Simulation summary

monoclinic As₃Be₂PSn₂ (C2, No. 5), electrons by HSE06 + spin-orbit coupling => thermopower S with 1e+18 carriers/cm³ at 300 K -449 μV K⁻¹, thermopower S with 1e+19 carriers/cm³ at 300 K -255 μV K⁻¹, thermopower S with 1e+20 carriers/cm³ at 300 K -94 μV K⁻¹, thermopower S with 1e+21 carriers/cm³ at 300 K -51 μV K⁻¹
rhombohedral BBe₂F₂KO₃ (R3̄c, No. 167), electrons by HSE06 + spin-orbit coupling => thermopower S with 1e+18 carriers/cm³ at 300 K -424 μV K⁻¹, thermopower S with 1e+19 carriers/cm³ at 300 K -232 μV K⁻¹, thermopower S with 1e+20 carriers/cm³ at 300 K -77 μV K⁻¹
vacancy-ordered double perovskite Cl₆Cs₂Te, holes by r2SCAN + spin-orbit coupling => thermopower S with 1e+18 carriers/cm³ at 300 K 723 μV K⁻¹, thermopower S with 1e+19 carriers/cm³ at 300 K 524 μV K⁻¹, thermopower S with 1e+20 carriers/cm³ at 300 K 325 μV K⁻¹, thermopower S with 1e+21 carriers/cm³ at 300 K 121 μV K⁻¹
pseudobrookite-type MgO₅Ti₂, electrons by HSE06 + spin-orbit coupling => thermopower S with 1e+18 carriers/cm³ at 300 K -658 μV K⁻¹, thermopower S with 1e+19 carriers/cm³ at 300 K -460 μV K⁻¹, thermopower S with 1e+20 carriers/cm³ at 300 K -265 μV K⁻¹, thermopower S with 1e+21 carriers/cm³ at 300 K -88 μV K⁻¹
monoclinic Au₃P₁₁ (Cm, No. 8), holes by r2SCAN + spin-orbit coupling (remark: The undoped crystal's own electrons and holes change the coefficient by 10 μV/K or more up to 10¹⁸ per cm³ at 900 K, and the second set's often at heavier doping and lower temperature too. Those values hang on the gap, and on giving electrons and holes the same relaxation time. r2SCAN usually makes a gap too narrow. HSE06 gives these bands a gap of 1.06 eV) => thermopower S with 1e+18 carriers/cm³ at 300 K 357 μV K⁻¹, thermopower S with 1e+19 carriers/cm³ at 300 K 170 μV K⁻¹, thermopower S with 1e+20 carriers/cm³ at 300 K 49 μV K⁻¹
rhombohedral Cd₅S₄Se (R3m, No. 160), holes by HSE06 + spin-orbit coupling => thermopower S with 1e+18 carriers/cm³ at 300 K 430 μV K⁻¹, thermopower S with 1e+19 carriers/cm³ at 300 K 233 μV K⁻¹, thermopower S with 1e+20 carriers/cm³ at 300 K 66 μV K⁻¹, thermopower S with 1e+21 carriers/cm³ at 300 K 24 μV K⁻¹
monoclinic Lu₂O₇Si₂ (P2₁/c, No. 14), electrons by r2SCAN + spin-orbit coupling => thermopower S with 1e+18 carriers/cm³ at 300 K -396 μV K⁻¹, thermopower S with 1e+19 carriers/cm³ at 300 K -206 μV K⁻¹, thermopower S with 1e+20 carriers/cm³ at 300 K -65 μV K⁻¹
KReO4 (I41/a), electrons by HSE06 + spin-orbit coupling => thermopower S with 1e+18 carriers/cm³ at 300 K -636 μV K⁻¹, thermopower S with 1e+19 carriers/cm³ at 300 K -438 μV K⁻¹, thermopower S with 1e+20 carriers/cm³ at 300 K -245 μV K⁻¹, thermopower S with 1e+21 carriers/cm³ at 300 K -88 μV K⁻¹
rhombohedral Ca₂O₈P₂Sr (R3̄m, No. 166), electrons by r2SCAN + spin-orbit coupling => thermopower S with 1e+18 carriers/cm³ at 300 K -625 μV K⁻¹, thermopower S with 1e+19 carriers/cm³ at 300 K -426 μV K⁻¹, thermopower S with 1e+20 carriers/cm³ at 300 K -231 μV K⁻¹, thermopower S with 1e+21 carriers/cm³ at 300 K -70 μV K⁻¹
molybdomenite (O₃PbSe), holes by r2SCAN + spin-orbit coupling => thermopower S with 1e+18 carriers/cm³ at 300 K 607 μV K⁻¹, thermopower S with 1e+19 carriers/cm³ at 300 K 409 μV K⁻¹, thermopower S with 1e+20 carriers/cm³ at 300 K 215 μV K⁻¹, thermopower S with 1e+21 carriers/cm³ at 300 K 62 μV K⁻¹
orthorhombic HInO₂ (Pmn2₁, No. 31), electrons by r2SCAN + spin-orbit coupling => thermopower S with 1e+18 carriers/cm³ at 300 K -323 μV K⁻¹, thermopower S with 1e+19 carriers/cm³ at 300 K -143 μV K⁻¹, thermopower S with 1e+20 carriers/cm³ at 300 K -38 μV K⁻¹
rhombohedral Ba₃Lu₄O₉ (R3, No. 146), electrons by r2SCAN + spin-orbit coupling => thermopower S with 1e+18 carriers/cm³ at 300 K -421 μV K⁻¹, thermopower S with 1e+19 carriers/cm³ at 300 K -232 μV K⁻¹, thermopower S with 1e+20 carriers/cm³ at 300 K -106 μV K⁻¹, thermopower S with 1e+21 carriers/cm³ at 300 K -90 μV K⁻¹